Simulation summary

Calculations on monoclinic CrS with revPBE yield a spin moment of Cr of 3.12 μB. As measured, it has an ordered moment of 3.4 μB (monoclinic, for Cr, neutron diffraction).